DFT results

Formula	Symmetry	System	Method	Result
Sc2Zr2N3	C2/m	-	r2SCAN	free-carrier plasma energy without interband screening 3.04 eV; unscreened plasma energy (minimum over polarisation directions) 2.84 eV; energy of the lowest-lying plasmon 14.24 eV; Q_LSP (−ε′/ε″) at 633 nm 0.05; α_s (opaque sample) 50 %; luminous transmittance of a 10 nm thick film 35 %
MgLa2SiO6	I4/m	-	r2SCAN	wavenumber of the lowest-lying optical phonon at the Brillouin zone centre (negative if imaginary) -37.72 cm^-1; mean high-frequency relative permittivity 4.372; directionally averaged long-wavelength refractive index 2.091; optical anisotropy Δn (n_e − n_o) 0.030
SrNbO3	R-3c	-	r2SCAN	hyperbolic bandwidth 0.00 eV; average interband contribution to Im(ε) in the 800–2500 nm range 0.29
MgAlO(AsO4)	C2/c	-	r2SCAN	conduction-band effective mass 0.45 mₑ
FeGa3(100) surface	P4_2/mnm	outermost layer FeGa2, subsurface FeGa2, from the bulk band edges	r2SCAN	surface electron affinity χ 4.16 eV
Ba2Tc2O3(PO4)2	R-3m	-	HSE06	total magnetic moment per atom 0.00 Bohr magnetons per atom
cubic Li(110)/tetragonal NbIr(100) interface, fit 4	-	-	r2SCAN+rVV10	work of separation 2.81 J m-2; d_min (film–substrate) 2.57 Å; junction contact potential -1.14 eV
bixbyite Y2O3	-	Be on the Y site, Wyck. 8a, frac. coords. 0 0 0	HSE06	ε(2+/3+) − E_v 0.98 eV; E_c − ε(2+/3+) 4.68 eV; ε(-/0) − E_v 1.18 eV; E_c − ε(-/0) 4.48 eV